crystal; symmetry; functional; result
Li2MgRb2Se4Zn; C222, no. 21; MACE-MPA-0+D3(BJ) (machine-learned potential); "volume of the unit cell 494.5 Å³; number of atoms in the cell 20"
Li4Ga4S4TeSe3; P1; r2SCAN meta-GGA; "volume of the unit cell (16 atoms) 357.6 Å³; volume per atom 22.35 Å³"
aluminum titanium oxide (Al2Ti2O7); Cm, no. 8; r2SCAN meta-GGA; "volume of the unit cell (Z = 4) 460.7 Å³; volume per atom 10.47 Å³"
hafnium niobium tungsten carbide (HfNbW2C4); Pmm2, no. 25; SOGGA11; "volume of the unit cell 89.24 Å³; number of formula units Z 1"
manganese telluride (MnTe2); Pa-3, no. 205; GGA-PBEsol; volume of the unit cell (12 atoms) 248.9 Å³
intermetallic La5Al2Sn5; C2/m, no. 12; r2SCAN meta-GGA; "volume of the unit cell 714.7 Å³; number of atoms in the cell 24"
CSi3; P-4m2, no. 115; GFN1-xTB (tight binding); "volume of the unit cell 64.15 Å³; number of formula units Z 1"
cobalt vanadium oxide (CoVO3); P-1, no. 2; r²SCAN+U; "volume of the unit cell (Z = 2) 100.7 Å³; volume per atom 10.07 Å³"